DFT results

| formula | space group | functional | result |
|---|---|---|---|
| orthorhombic VNbTaHfO8 | Cmm2, #35 | DFT (PBE) | unit cell volume 287.0 Å³; number of atoms in the cell 24 |
| tetragonal FeSbO4 (iron antimonate) | I4_1md, #109 | r2SCAN+U | unit cell volume (Z = 4) 266.2 Å³; volume per atom 11.09 Å³ |
| monoclinic HgHf2I2Br2 | C2/m, #12 | DFT (PBEsol) | unit cell volume 429.2 Å³; number of formula units Z 2; volume per atom 30.66 Å³ |
| trigonal MnLiF3 | P3c1, #158 | r2SCAN+U | unit cell volume 341.4 Å³; number of formula units Z 6; volume per atom 11.38 Å³ |
| K4Na2Os2O11 | P4mm | DFT (r2SCAN) | unit cell volume 285.2 Å³; number of formula units Z 1; volume per atom 15.01 Å³ |
| Na3La2(BO3)3 | Amm2 | DFT (r2SCAN) | unit cell volume 424.3 Å³; number of formula units Z 2 |
| cubic Pd2ScGe | Fm-3m, #225 | DFT (r2SCAN) | unit cell volume (16 atoms) 255.8 Å³ |
| hexagonal AlInO3 | P6_3/mmc, #194 | SevenNet-0+D3(BJ) (machine-learned potential) | unit cell volume (Z = 2) 110.6 Å³ |
| Zn3PtGa4 | P4/mmm | r2SCAN+SOC | unit cell volume (8 atoms) 125.5 Å³ |
| cubic Zn7MgTe8 | F-43m, #216 | r2SCAN+rVV10 | unit cell volume 1841 Å³; number of formula units Z 4 |
| orthorhombic ZnIn2O4 (zinc indate) | Cmcm, #63 | r2SCAN+D3(BJ)-ATM | unit cell volume (28 atoms) 325.0 Å³; volume per atom 11.61 Å³ |
| monoclinic Pb7Y4Ge | Cm, #8 | DFT (r2SCAN) | unit cell volume (24 atoms) 663.4 Å³; volume per atom 27.64 Å³ |
| rhombohedral MnRe4 | R-3m, #166 | DFT (r2SCAN) | unit cell volume (hexagonal axes, Z = 3) 218.8 Å³; volume per atom 14.59 Å³ |
| C9H13Ga | P-1 | r2SCAN+rVV10 | unit cell volume (Z = 2) 419.5 Å³; volume per atom 9.120 Å³ |
| tetragonal Bi3In5 | I4/mcm, #140 | PET-OMat-S (machine-learned potential) | unit cell volume (Z = 4) 955.4 Å³ |
| hcp Ni | P63/mmc | MACE-MPA-0 (machine-learned potential) | unit cell volume 21.79 Å³; number of atoms in the cell 2 |
| monoclinic Pt2CoFe3 | P2/m, #10 | DFT (PBEsol) | unit cell volume 75.56 Å³; number of formula units Z 1 |
| rhombohedral ScLaP2 | R-3m, #166 | PET-OMAD-S (machine-learned potential) | unit cell volume (hexagonal axes, 12 atoms) 267.3 Å³ |
| Tl4WO5 | I4 | DFT (r2SCAN) | unit cell volume (Z = 2) 364.6 Å³ |
| trigonal V2Se3 | P-31c, #163 | DFT (r2SCAN) | unit cell volume 407.6 Å³; number of atoms in the cell 20; volume per atom 20.38 Å³ |
| rhombohedral Bi2CaSrO6 | R3, #146 | PBEsol+D3(BJ) | unit cell volume (hexagonal axes) 441.7 Å³; number of formula units Z 3 |
| rhombohedral Pu3UTl3Te8 | R-3m, #166 | r2SCAN+rVV10 | unit cell volume (hexagonal axes, Z = 3) 1679 Å³ |
| defect chalcopyrite mercury gallium telluride | - | MACE-MPA-0 (machine-learned potential) | unit cell volume 472.5 Å³; number of atoms in the cell 14 |
| tetragonal YTeF | P4/nmm, #129 | DFT (r2SCAN) | unit cell volume (6 atoms) 138.5 Å³ |